Bi2Se2S (space group R-3m), holes
functional: r2SCAN+SOC
remark: The undoped crystal's own electrons and holes change the coefficient by 10 μV/K or more up to 10¹⁸ per cm³ at 300 K, up to 10¹⁹ at 600 K and up to 10²⁰ at 900 K, and the second set's often at heavier doping and lower temperature too. Those values, of which some even have their sign reversed, hang on the gap, and on giving electrons and holes the same relaxation time. r2SCAN usually makes a gap too narrow. HSE06 gives these bands a gap of 0.13 eV
highest power factor over relaxation time (with a coefficient of at least 100 microvolt per K, 300 K): 16 ×10¹⁰ W/(m K² s)

BaLaAuS3 (space group No. 63), hole transport
functional: r2SCAN+SOC
highest power factor over relaxation time (with a coefficient of at least 100 microvolt per K, 300 K): 4.6 ×10¹⁰ W/(m K² s)

ordered Mg0.5Zn0.5S (space group No. 8), hole transport
functional: HSE06+SOC
highest power factor over relaxation time (300 K): 19 ×10¹⁰ W/(m K² s)
highest power factor over relaxation time (600 K): 49 ×10¹⁰ W/(m K² s)
highest power factor over relaxation time (900 K): 73 ×10¹⁰ W/(m K² s)

tetragonal scheelite LuNbO4, hole transport
functional: r2SCAN+SOC
highest power factor over relaxation time (300 K): 20 ×10¹⁰ W/(m K² s)
highest power factor over relaxation time (600 K): 32 ×10¹⁰ W/(m K² s)
highest power factor over relaxation time (900 K): 32 ×10¹⁰ W/(m K² s)

SrTiTeO6 (space group No. 149), conduction-band electrons
functional: r2SCAN+SOC
highest power factor over relaxation time (300 K): 5.3 ×10¹⁰ W/(m K² s)
highest power factor over relaxation time (600 K): 14 ×10¹⁰ W/(m K² s)
highest power factor over relaxation time (900 K): 20 ×10¹⁰ W/(m K² s)

Sn2OF2 (space group No. 12), conduction-band electrons
functional: HSE06+SOC
highest power factor over relaxation time (with a coefficient of at least 100 microvolt per K, 300 K): 6.9 ×10¹⁰ W/(m K² s)

PtS2 (space group R-3m), electrons
functional: r2SCAN+SOC
remark: The undoped crystal's own electrons and holes change the coefficient by 10 μV/K or more up to 10¹⁸ per cm³ at 900 K, and the second set's often at heavier doping and lower temperature too. Those values hang on the gap, and on giving electrons and holes the same relaxation time. r2SCAN usually makes a gap too narrow. HSE06 gives these bands a gap of 1.77 eV
highest power factor over relaxation time (with a coefficient of at least 100 microvolt per K, 300 K): 31 ×10¹⁰ W/(m K² s)

cubic Ca2Sn, conduction-band electrons
functional: HSE06+SOC
highest power factor over relaxation time (300 K): 7.4 ×10¹⁰ W/(m K² s)
highest power factor over relaxation time (600 K): 21 ×10¹⁰ W/(m K² s)
highest power factor over relaxation time (900 K): 38 ×10¹⁰ W/(m K² s)

AgCuIn2Te2Se2 (space group No. 5), hole transport
functional: r2SCAN+SOC
remark: The undoped crystal's own electrons and holes change the coefficient by 10 μV/K or more up to 10¹⁸ per cm³ at 300 K, up to 10¹⁹ at 600 K and up to 10²⁰ at 900 K, and the second set's often at heavier doping and lower temperature too. Those values, of which some even have their sign reversed, hang on the gap, and on giving electrons and holes the same relaxation time. r2SCAN usually makes a gap too narrow. HSE06 gives these bands a gap of 0.65 eV
highest power factor over relaxation time (with a coefficient of at least 100 microvolt per K, 300 K): 5.5 ×10¹⁰ W/(m K² s)
highest power factor over relaxation time (with a coefficient of at least 100 microvolt per K, 600 K): 22 ×10¹⁰ W/(m K² s)

defect chalcopyrite CdIn2Te4, hole transport
functional: r2SCAN+SOC
highest power factor over relaxation time (with a coefficient of at least 100 microvolt per K, 300 K): 6.0 ×10¹⁰ W/(m K² s)

CaSn2O5 (space group No. 63), hole transport
functional: r2SCAN+SOC
highest power factor over relaxation time (300 K): 15 ×10¹⁰ W/(m K² s)

La3WO6(BO3) (space group P63), holes
functional: r2SCAN+SOC
remark: The holes are so heavy that they may hop rather than move in bands, which the calculation assumes
highest power factor over relaxation time (300 K): 8.2 ×10¹⁰ W/(m K² s)
highest power factor over relaxation time (600 K): 9.7 ×10¹⁰ W/(m K² s)
highest power factor over relaxation time (900 K): 9.3 ×10¹⁰ W/(m K² s)

Cu2ScInO4 (space group P-3m1), electrons
functional: r2SCAN+SOC
remark: The undoped crystal's own electrons and holes change the coefficient by 10 μV/K or more up to 10¹⁸ per cm³ at 900 K, and the second set's often at heavier doping and lower temperature too. Those values hang on the gap, and on giving electrons and holes the same relaxation time. r2SCAN usually makes a gap too narrow. HSE06 gives these bands a gap of 2.10 eV
highest power factor over relaxation time (300 K): 3.2 ×10¹⁰ W/(m K² s)
highest power factor over relaxation time (600 K): 8.5 ×10¹⁰ W/(m K² s)
highest power factor over relaxation time (900 K): 14 ×10¹⁰ W/(m K² s)

Sr4N2S (space group No. 63), hole transport
functional: r2SCAN+SOC
remark: The undoped crystal's own electrons and holes change the coefficient by 10 μV/K or more up to 10¹⁹ per cm³ at 900 K, and the second set's often at heavier doping and lower temperature too. Those values, of which some even have their sign reversed, hang on the gap, and on giving electrons and holes the same relaxation time. r2SCAN usually makes a gap too narrow. HSE06 gives these bands a gap of 1.32 eV
highest power factor over relaxation time (300 K): 6.1 ×10¹⁰ W/(m K² s)
highest power factor over relaxation time (600 K): 14 ×10¹⁰ W/(m K² s)
highest power factor over relaxation time (900 K): 18 ×10¹⁰ W/(m K² s)

ordered CuIn0.5Ga0.5S2 (space group No. 121), conduction-band electrons
functional: HSE06+SOC
highest power factor over relaxation time (with a coefficient of at least 100 microvolt per K, 900 K): 8.5 ×10¹⁰ W/(m K² s)

AgBiMo2O8 (space group No. 119), hole transport
functional: r2SCAN+SOC
highest power factor over relaxation time (300 K): 7.4 ×10¹⁰ W/(m K² s)
highest power factor over relaxation time (600 K): 7.7 ×10¹⁰ W/(m K² s)
highest power factor over relaxation time (900 K): 6.4 ×10¹⁰ W/(m K² s)